crystal & space group & theory & average electron effective mass [m0] \\
\hline
KGa(SeO$_3$)$_2$ & No. 62 & r²SCAN & 0.50 \\